Crystal & Space group & Method & Result \\
\hline
ZrOsIrAl & F-43m & rSCAN & unit cell volume 249.5 Å³; number of formula units Z 4; volume per atom 15.59 Å³ \\
ScPt$_{4}$Au & F-43m & hybrid DFT (HSE06) & unit cell volume (Z = 4) 407.2 Å³; volume per atom 16.97 Å³ \\
BaY$_{4}$Si$_{3}$O$_{13}$ & P6$_{3}$ & DFT (r2SCAN) & unit cell volume (42 atoms) 538.0 Å³ \\
CsSbO2 & C2/c & DFT (PBE) & unit cell volume 409.9 Å³; number of atoms in the cell 16; volume per atom 25.62 Å³ \\
BiSbSe3 & R3m & rev-vdW-DF2 & unit cell volume (hexagonal axes, 15 atoms) 420.0 Å³ \\
Mn$_{4}$Co$_{3}$Ni & P4/mmm & DFT (r2SCAN) & unit cell volume 93.64 Å³; number of atoms in the cell 8 \\
Pt$_{3}$Ag$_{7}$ & C2/m & EAM (force field) & unit cell volume (Z = 2) 315.7 Å³ \\
Mg2HgP2 & R-3m & r²SCANh & unit cell volume (hexagonal axes, 15 atoms) 387.6 Å³ \\
Ag$_{5}$Al$_{4}$ & I4/mmm & PET-OMat-S (machine-learned potential) & unit cell volume (18 atoms) 303.8 Å³ \\
Hg5SSeTe3 & R3m, no. 160 & DFT (r2SCAN) & unit cell volume (hexagonal axes) 973.7 Å³; number of formula units Z 3; volume per atom 32.46 Å³ \\
Zn$_{2}$InVAs$_{4}$ & I-4 & PET-OMAD-S (machine-learned potential) & unit cell volume (16 atoms) 372.8 Å³; volume per atom 23.30 Å³ \\
AuTi$_{5}$N$_{4}$ & R-3m & DFT (r2SCAN) & unit cell volume (hexagonal axes) 330.9 Å³; number of formula units Z 3 \\
CTeO$_{5}$ & P-1 & r²SCAN+rVV10 & unit cell volume 864.5 Å³; number of atoms in the cell 70 \\
LiRuO3 & R-3m & MACE-MPA-0 (machine-learned potential) & unit cell volume (hexagonal axes) 399.3 Å³; number of formula units Z 6 \\
TaRhGe & F-43m & r²SCAN+rVV10 & unit cell volume (Z = 4) 207.4 Å³ \\
Ga7P2As3Sb2 & Cm & DFT (PBEsol) & unit cell volume 656.0 Å³; number of formula units Z 2 \\
Nb2W2S5Se3 & P3m1 & PBE+D3(BJ) & unit cell volume 227.0 Å³; number of atoms in the cell 12 \\
ZrGeTe$_{4}$ & Cmc2$_{1}$ & r²SCANh & unit cell volume 752.9 Å³; number of atoms in the cell 24 \\
CaRhCoP2 & I-4m2 & hybrid DFT (HSE06) & unit cell volume 149.9 Å³; number of formula units Z 2 \\
Co$_{4}$NiCu$_{5}$ & P3m1 & MACE-MPA-0 (machine-learned potential) & unit cell volume 114.2 Å³; number of formula units Z 1 \\
Cu$_{2}$TlAlSe$_{4}$ & I-4 & DFT (LDA) & unit cell volume (16 atoms) 363.2 Å³ \\
CsSc(SeO$_{3}$)$_{2}$ & Pnma & PBE0 & unit cell volume (40 atoms) 716.4 Å³ \\
B$_{3}$P$_{2}$Sb & P3m1 & DFT (PBE) & unit cell volume 83.16 Å³; number of atoms in the cell 6; volume per atom 13.86 Å³ \\
Al$_{2}$NP & R3m & DFT (PBE) & unit cell volume (hexagonal axes, 12 atoms) 184.2 Å³ \\